Computed values

hexagonal lanthanum oxide [P-3m1, #164], (Si_La–F_O) defect complex / DFT-HSE06 / net spin moment (charge 0) 0 μB
Ti2P2TeSe [Imm2] / DFT-r2SCAN / energy of formation -0.90 eV per atom
orthorhombic CaCuPu2O8 [Cmmm, #65] / r2SCAN+U / sizes of spin moments (with spin-orbit coupling, Cu) 0.63 μB / sizes of spin moments (with spin-orbit coupling, Pu) 1.76 μB
monoclinic NiAsS4 [C2/m, #12] / r2SCAN+rVV10 / lowest optical phonon at the zone centre (negative if imaginary) 141.8 cm⁻¹
tetragonal MgNiF4 [I41md, #109], at a temperature of 300 K / r2SCAN+U / cubic forces at classical thermal displacements percent of harmonic 20 / four phonon percent of heat carrying phonons scattering 7 / tunnelling percent of conductivity 5
triclinic HgP15 [P-1, #2] / r2SCAN+rVV10 / electrons per atom (filled shells, Hg 5d) 9.9 / band centre from the valence band top (filled shells, Hg 5d) -7.01 eV / electrons per atom (filled shells, P 3p) 3.3 / band centre from the valence band top (filled shells, P 3p) -4.87 eV
CrRh2Pd [R-3m] / r2SCAN + SOC / magnetic anisotropy constant 0.10 MJ/m³ / magnetic anisotropy energy 0.034 meV per magnetic atom
trigonal SrAlRuO6 [P312, #149], at a temperature of 300 K / DFT-r2SCAN / cubic forces at classical thermal displacements percent of harmonic 16 / four phonon percent of heat carrying phonons scattering 6 / tunnelling percent of conductivity 8
BaPtGa [P-6m2] / PET-MAD-S 1.6 (machine-learned potential) / bulk modulus 61 GPa
tetragonal Rh2CuTe [I4/mmm, #139] / DFT-r2SCAN / bulk modulus 180 GPa
rhombohedral Sr4Te3 [R-3m, #166], at 2 gigapascals / DFT-r2SCAN / change in volume -6.309 %
monoclinic La3Rh2Zn4 [C2/m, #12] / DFT-r2SCAN / energy of formation -0.56 eV per atom
Hf3Zr [Imm2] / DFT-r2SCAN / field gradient Vzz (Zr) 4.20 ×10²¹ V/m² / field gradient's asymmetry (Zr) 0.05 / quadrupole coupling size (Zr) 17.9 MHz / highest NQR line (Zr) 5.36 MHz
hexagonal Y2Ni3Cu [P63/mmc, #194] / DFT-r2SCAN / colour CIELAB (L*) 83 / colour CIELAB (a*) 1 / colour CIELAB (b*) 3 / colour CIELAB (C*) 3
CaScMg2Au4 [R-3m] / DFT-r2SCAN / reflectance (450 nm) 49 % / reflectance (550 nm) 65 % / reflectance (633 nm) 74 % / reflectance (650 nm) 76 %
SmCo2P2 [Pnma] / DFT-r2SCAN / volume 15.1 Å³ per atom
monoclinic Ca2ZrSnN4 [P2/m, #10] / DFT-r2SCAN / energy of formation -1.14 eV per atom
monoclinic C10H12La2O16 [P21/c, #14] / r2SCAN+rVV10 / elastic constant (C46) -0.5 GPa
In impurity in Ni at T = 550 K / DFT-r2SCAN / free energy of segregation to grain boundaries -0.766 eV / segregation energy at the deepest site -1.077 eV / volume added per dissolved atom 8.684 Å³
cubic ordered In0.75Al0.25P [P-43m, #215] / DFT-r2SCAN (remark: signs depend on the cell's orientation) / Pockels coefficient (r41) -1.87 pm/V
Li2GeTeO6 [R3] / DFT-r2SCAN / energy above hull 0.0 meV/atom / cohesive energy 4.38 eV/atom / density 4.96 g/cm³ / formation energy with spin-orbit coupling -1.733 eV/atom
hexagonal NbIr3 (0001) surface [P63/mmc, #194], 8.9 Å thick film / DFT-PBEsol / density of states within about 0.2 eV of the Fermi level 0.778 states/eV per atom
FeTiO4 [I-4m2] / DFT-HSE06 / calculated gap of one spin 2.46 eV
tetragonal TlGaAl2As4 [I-4, #82], wavelength: 630, thickness: 600, diameter: 10, bias: 0.5, gap: HSE06, bands: semilocal / AMSET (on r2SCAN's bands) / mobility of electrons in the photodiode 1897.9 cm²/(V s) / mobility of holes in the photodiode 140.2 cm²/(V s)
monoclinic La6SiSe2S3 (001) surface [C2/m, #12], La-terminated, with Se beneath / r2SCAN+rVV10 / work function 3.08 eV
rhombohedral Na3InPu3Se8 [R-3m, #166] / r2SCAN+rVV10 / nearest neighbours (In–Se) 2.80 Å / nearest neighbours (Pu–Se) 2.88 Å / nearest neighbours (Na–Se) 2.99 Å
orthorhombic ordered Sn0.25Ge0.75O2 [Immm, #71] / DFT-r2SCAN / rms displacement along one axis at 298 K (Sn) 0.051 Å / rms displacement along one axis at 298 K (Ge) 0.053 Å / rms displacement along one axis at 298 K (O) 0.066 Å
Zn2SSe [P3m1], +1% biaxial strain in the (0001) plane, other dimensions held / DFT-PBEsol / lowest optical phonon at the zone centre (negative if imaginary) 62.87 cm⁻¹
orthorhombic Co2NiGe2 [Pmma, #51] / DFT-r2SCAN / bulk modulus 191 GPa
Cs2ZnBiH [P21/m] / r2SCAN+rVV10 / mean Bader basin volume (Cs) 43.1 Å³ / mean Bader basin volume (Zn) 23.1 Å³ / mean Bader basin volume (Bi) 56.1 Å³ / mean Bader basin volume (H) 14.5 Å³
Sc3Zr2N4 [R-3m] / phonons alone in r2SCAN, at 300 K / mean free path of electrons at 300 K in r2SCAN, with any correction for spin-orbit coupling 5.8 nm / phonon-limited resistivity at 300 K in r2SCAN, with any correction for spin-orbit coupling 33.52 μΩ cm
monoclinic RbHg3Cl7 [C2/m, #12] / r2SCAN+rVV10 / calculated least direct gap 2.74 eV / calculated band gap with spin-orbit coupling 2.60 eV